crystal & symmetry & theory & result \\
\hline
BeSeO4 & I-4 & HSE06 hybrid DFT & calculated direct gap E_g^dir 6.92 eV \\
Cu2Hg3Ga2S2Cl6 & P-1 & HSEsol & calculated direct gap E_g^dir 2.56 eV; calculated band gap in the presence of spin-orbit coupling 2.60 eV; ρ 4.56 g/cc; energy above the lowest-energy combination of other phases 33 meV per atom \\
ZnInGaP4H4 & I-4 & HSE06 hybrid DFT & calculated direct gap E_g^dir 2.83 eV; ρ 3.18 g/cc \\
NbOIBr & C2 & r2SCAN+rVV10 & calculated direct gap E_g^dir 1.18 eV; calculated band gap in the presence of spin-orbit coupling 0.92 eV \\